Calculated properties

According to PBEsol, NbCo3 [I4/mmm, no. 139] (pressure: 6 GPa) has an orbital moment of the most magnetic element of 0.030 μB.

According to PBEsol, FeCo2Cd [P4/mmm, no. 123] has an orbital moment of the most magnetic element of 0.064 μB.